Q: What does r2SCAN give for BaCu2S2 (space group Pnma)?
A: The hole mass (along b) is 0.39 m_e, the hole mass (along c) is 1.6 m_e and the hole mass (along a) is 2.0 m_e.

Task: estimate the r2SCAN result for Ba5Pt2O9 (space group #150).
Answer: hole mass (in the ab plane) 22 m_e and hole mass (along c) 2.7 m_e

Task: estimate the r2SCAN+rVV10 result for Pb3CrO6 (space group Cmc21).
Answer: hole mass (along c) 2.4 m_e, hole mass (along b) 26 m_e and hole mass (along a) 30 m_e

Task: estimate the r2SCAN+rVV10 result for GeAsTe (space group #52).
Answer: hole mass (along c) 1.3 m_e, hole mass (along b) 1.4 m_e and hole mass (along a) 2.4 m_e

Task: estimate the r2SCAN result for KBaAsO4 (space group #62).
Answer: hole mass (along a) 6.3 m_e, hole mass (along c) 7.4 m_e and hole mass (along b) 8.2 m_e

Q: What does r2SCAN give for AgCuV2O6 (space group #15)?
A: The hole mass (along b) is 9.0 m_e, the hole mass (at 16° from the normal to the bc plane) is 11 m_e and the hole mass (at 16° from c) is 24 m_e.

Q: What does r2SCAN give for InCr3Te3 (space group P63/m)?
A: The hole mass (in the ab plane) is 6.5 m_e and the hole mass (along c) is 1.2 m_e.

Task: estimate the r2SCAN+rVV10 result for TlAgReCl6 (space group #163).
Answer: hole mass (in the ab plane) 3.7 m_e and hole mass (along c) 3.0 m_e

Q: What does r2SCAN give for Cu2Mg(PO4)2 (space group #5)?
A: The hole mass (at 3° from [10−1]) is 3.5 m_e, the hole mass (along b) is 4.3 m_e and the hole mass (at 3° from [101]) is 14 m_e.

Q: What does r2SCAN+rVV10 give for NaLiHfCl6 (space group P-31c)?
A: The hole mass (in the ab plane) is 18 m_e and the hole mass (along c) is 1.7 m_e.

Task: estimate the r2SCAN result for NH4Ho(SO4)2·H2O (space group #14).
Answer: hole mass (at 19° from the normal to the bc plane) 14 m_e, hole mass (along b) 21 m_e and hole mass (at 19° from c) 48 m_e

Q: What does r2SCAN give for CsCeF5 (space group Immm)?
A: The hole mass (along c) is 0.81 m_e, the hole mass (along a) is 25 m_e and the hole mass (along b) is 38 m_e.

Q: What does r2SCAN give for CsBe2ScF8 (space group #148)?
A: The hole mass (in the ab plane) is 24 m_e.

Task: estimate the r2SCAN+U result for SnV2WO8 (space group #65).
Answer: hole mass (along b) 2.2 m_e, hole mass (along a) 2.5 m_e and hole mass (along c) 16 m_e

Task: estimate the r2SCAN+rVV10 result for Rb2KZnCl5 (space group #140).
Answer: hole mass (in the ab plane) 5.2 m_e and hole mass (along c) 22 m_e

Task: estimate the r2SCAN result for Na5SnAs3 (space group #14).
Answer: hole mass (along b) 0.39 m_e, hole mass (at 13° from the normal to the bc plane) 1.9 m_e and hole mass (at 13° from c) 3.6 m_e

Task: estimate the r2SCAN result for CaMg6ZnO8 (space group P4/mmm).
Answer: hole mass (in the ab plane) 0.62 m_e

Q: What does r2SCAN give for Au3ScO6 (space group #2)?
A: The hole mass (at 6° from [1−1−1]) is 1.7 m_e, the hole mass (at 16° from [01−1]) is 1.9 m_e and the hole mass (at 22° from a) is 3.4 m_e.

Task: estimate the r2SCAN+U result for La2FeSnO6 (space group #148).
Answer: hole mass (in the ab plane) 14 m_e and hole mass (along c) 12 m_e

Task: estimate the r2SCAN result for Ba2La2Ge4O13 (space group #15).
Answer: hole mass (along b) 4.9 m_e and hole mass (at 5° from a) 23 m_e

Q: What does r2SCAN give for Na2Ca2WO6 (space group #12)?
A: The hole mass (along b) is 3.4 m_e, the hole mass (normal to the bc plane) is 5.1 m_e and the hole mass (along c) is 24 m_e.

Q: What does r2SCAN+rVV10 give for ZrP2O6F2 (space group #164)?
A: The hole mass (in the ab plane) is 1.6 m_e and the hole mass (along c) is 47 m_e.

Task: estimate the r2SCAN+U result for VWO4 (space group #33).
Answer: hole mass (along c) 0.81 m_e, hole mass (along b) 2.3 m_e and hole mass (along a) 3.3 m_e

Task: estimate the r2SCAN+rVV10 result for Rb5NbS4Cl2 (space group #38).
Answer: hole mass (along b) 1.4 m_e and hole mass (along c) 3.3 m_e